{"formula": "YPt2Al2", "sg": "I4/mmm", "xc": "DFT (r2SCAN)", "cell volume V (10 atoms) [Å³]": 184.5}
{"formula": "LaScBiAlO6", "sg": "R3", "xc": "AM05", "cell volume V (hexagonal axes) [Å³]": 393.0, "number of formula units Z": 3, "volume per atom [Å³]": 13.10}
{"formula": "NaSrP", "sg": "R-3m", "xc": "PET-OMat-S (machine-learned potential)", "cell volume V (hexagonal axes) [Å³]": 542.7, "number of formula units Z": 6, "volume per atom [Å³]": 30.15}
{"formula": "CdAl", "sg": "P-3m1", "xc": "r2SCAN+rVV10", "cell volume V (Z = 6) [Å³]": 225.4}
{"formula": "TaNb", "sg": "R-3m", "xc": "DFT (r2SCAN)", "cell volume V (hexagonal axes) [Å³]": 333.4, "number of formula units Z": 9, "volume per atom [Å³]": 18.52}
{"formula": "KLiCrO4", "sg": "I-4", "xc": "PET-OMAD-S (machine-learned potential)", "cell volume V [Å³]": 242.8, "number of atoms in the cell": 14, "volume per atom [Å³]": 17.34}
{"formula": "YbGdCu4", "sg": "I-4m2", "xc": "MACE-MPA-0 (machine-learned potential)", "cell volume V [Å³]": 205.0, "number of atoms in the cell": 12, "volume per atom [Å³]": 17.08}
{"formula": "BaEu2(PO4)2", "sg": "R-3m", "xc": "DFT (r2SCAN)", "cell volume V (hexagonal axes, Z = 3) [Å³]": 517.9}